Simulation summary

When Ti4Sn3C2 (P-6m2) is calculated with r²SCAN, the volume of the conventional unit cell (Z = 1) is 144.7 Å³.
We ran PET-OMat-S (machine-learned potential) on SnSi2Ge3 (P3m1) and found that its volume of the conventional unit cell (6 atoms) is 146.6 Å³.
When CeThSi (I4/mmm) is calculated with r²SCAN+rVV10, the volume of the conventional unit cell (12 atoms) is 304.6 Å³.
When Y2RhZn6 (P-3m1) is calculated with SevenNet-0 (machine-learned potential), the volume of the conventional unit cell (9 atoms) is 163.3 Å³.
We ran PET-OMAD-S (machine-learned potential) on SnGeTe2 (Fd-3m) and found that its volume of the conventional unit cell is 1806 Å³ and its number of atoms in the cell is 64.
When AuF3 (C2/c) is calculated with r²SCAN+rVV10, the volume of the conventional unit cell (16 atoms) is 231.7 Å³.
We ran EAM (force field) on W2Cu (Fm-3m) and found that its volume of the conventional unit cell is 206.6 Å³ and its number of atoms in the cell is 12.
We ran PBE+D3(BJ) on TiF2Br2 (Cmmm) and found that its volume of the conventional unit cell (10 atoms) is 244.6 Å³.
When Sc2GaP (Cmcm) is calculated with r²SCAN, the volume of the conventional unit cell (Z = 4) is 311.4 Å³ and the volume per atom is 19.46 Å³.
We ran MACE-MPA-0 (machine-learned potential) on NbMo (Cmmm) and found that its volume of the conventional unit cell (Z = 2) is 67.13 Å³ and its volume per atom is 16.78 Å³.
When AgAlF6 (R-3) is calculated with SOGGA11, the volume of the conventional unit cell (hexagonal axes, Z = 3) is 355.7 Å³.
We ran GGA-PBEsol on PtPdCu3 (Imm2) and found that its volume of the conventional unit cell is 128.7 Å³ and its number of atoms in the cell is 10.
We ran PET-OMat-S (machine-learned potential) on LaMg6Al2 (P4/mmm) and found that its volume of the conventional unit cell (9 atoms) is 211.8 Å³.
We ran HSE on alpha-Rb2Te and found that its volume of the conventional unit cell is 563.8 Å³ and its number of formula units Z is 4.
We ran r²SCAN on Zr6AlC4 (Cmcm) and found that its volume of the conventional unit cell is 677.2 Å³, its number of atoms in the cell is 44 and its volume per atom is 15.39 Å³.
When Cs4O (I41/amd) is calculated with rev-vdW-DF2, the volume of the conventional unit cell (20 atoms) is 1539 Å³.
We ran AM05 on MgYNi2Bi2 (P-3m1) and found that its volume of the conventional unit cell is 118.1 Å³, its number of atoms in the cell is 6 and its volume per atom is 19.69 Å³.
We ran DFT-LDA on cubic GeS (Fm-3m) and found that its volume of the conventional unit cell is 148.2 Å³, its number of formula units Z is 4 and its volume per atom is 18.52 Å³.
When KZnSb (P4/nmm) is calculated with PET-OMAD-S (machine-learned potential), the volume of the conventional unit cell (6 atoms) is 167.4 Å³ and the volume per atom is 27.90 Å³.
We ran r²SCAN on HfZrS4 (P-4m2) and found that its volume of the conventional unit cell is 123.3 Å³ and its number of formula units Z is 1.
When NaPaSb2 (R-3m) is calculated with r²SCAN+rVV10, the volume of the conventional unit cell (hexagonal axes) is 374.8 Å³ and the number of formula units Z is 3.
We ran PW91 on SiC (Pmma) and found that its volume of the conventional unit cell (Z = 2) is 43.49 Å³.
We ran PET-MAD-S 1.6 (machine-learned potential) on wurtzite BP (P63mc) and found that its volume of the conventional unit cell (Z = 2) is 46.87 Å³.
When Ba3B2As4 (P212121) is calculated with GGA-PBEsol, the volume of the conventional unit cell (36 atoms) is 1086 Å³ and the volume per atom is 30.17 Å³.